DFT results

At the DFT (r2SCAN) level, Pb₃TiO₅ (P2₁, monoclinic) (evaluated at temperature T = 300 K) shows a lattice thermal conductivity within one 100 nm grain (a) of 0.96 W/(m K), a lattice thermal conductivity within one 100 nm grain (b) of 0.74 W/(m K) and a lattice thermal conductivity within one 100 nm grain (c) of 1.0 W/(m K). At the r²SCAN+U level, cuprosklodowskite (CuU₂Si₂O₁₀(OH)₂·6H₂O) shows a magnetisation of 0.030 T. According to DFT (PBEsol), KLiCdSe₂ (P3m1, trigonal) (remark: doubtful) has a mean electronic relative permittivity of 5.390, a mean lattice thermal conductivity at 300 K of 1.911 W/(m K), a lattice thermal conductivity across the c axis at 300 K of 2.301 W/(m K), a lattice thermal conductivity along the c axis at 300 K of 1.131 W/(m K), a mean lattice thermal conductivity at 300 K with a single isotope of each element of 1.935 W/(m K) and a long-wavelength refractive index (mean over directions) of 2.322. According to PET-OMat-S (machine-learned potential), ZrTiFe₂Ir₂Ga₂ (P-4m2, tetragonal) (remark: without LO-TO splitting) has a top optical phonon of 305 cm-1. At the DFT (r2SCAN) level, Ru₄InSb₁₂ (Im-3, cubic) shows a permittivity at 633 nm (ε1) of 19 and a permittivity at 633 nm (ε2) of 17. At the DFT (r2SCAN) level, Al3CrS6 (R3) shows an electron mass (in the ab plane) of 2.1 m_e and an electron mass (along c) of 3.9 m_e. At the DFT (r2SCAN) level, Rh₂TaGe (I4/mmm, tetragonal) shows a nearest neighbours (Rh–Ge) of 2.74 Å and a nearest neighbours (Rh–Ta) of 2.74 Å. At the r²SCAN+rVV10 level, GeNF (Cmc2₁, orthorhombic) shows a mean Bader charge (Ge) of 2.34 e, a mean Bader charge (N) of -1.61 e and a mean Bader charge (F) of -0.73 e. At the DFT (r2SCAN) level, Ta₆GeBi (Pmma, orthorhombic) shows a density of 14.55 g/cm³, an energy above competing phases of 201 meV/atom, a cohesive energy of 6.70 eV/atom and a states at Fermi level of 0.68 per eV per atom. At the r²SCAN+rVV10 level, LaScTe₃ (Pnma, orthorhombic) shows an energy of formation of -1.65 eV/atom. At the r²SCAN+rVV10 level, C₂H₇GdO₈S (P-1, triclinic) shows an elastic constant (C45) of 0.8 GPa, an elastic constant (C46) of 4.9 GPa and an elastic constant (C56) of -1.6 GPa. At the DFT (r2SCAN) level, RuAsSe (P2₁/c, monoclinic) shows an elastic constant (C44) of 91.6 GPa, an elastic constant (C55) of 86.9 GPa, an elastic constant (C66) of 105 GPa, an elastic constant (C15) of 14.8 GPa, an elastic constant (C25) of -15.9 GPa and an elastic constant (C35) of -21.5 GPa. According to DFT (r2SCAN), Gd₂Sc₂Ga₂O (I4/mmm, tetragonal) has a nearest neighbours (Sc–O) of 2.15 Å, a nearest neighbours (Gd–O) of 2.65 Å and a nearest neighbours (Sc–Ga) of 2.92 Å. At the r²SCAN+U level, MgMnVF₆ (P4₂nm, tetragonal) shows a bulk modulus of 102 GPa. At the HSE06 + spin-orbit coupling level, Sr₂CaBi₂ (P-3m1, trigonal) shows a undoped Seebeck coefficient with scattering by density of states (300 K) of -522 μV/K, a undoped Seebeck coefficient with scattering by density of states (600 K) of -286 μV/K and a undoped Seebeck coefficient with scattering by density of states (900 K) of -199 μV/K. According to DFT (r2SCAN), Gd5Rh11 (P3m1) has a density of 11.29 g/cm³, an energy above competing phases of 40 meV/atom, a cohesive energy of 5.65 eV/atom and a states at Fermi level of 0.63 per eV per atom.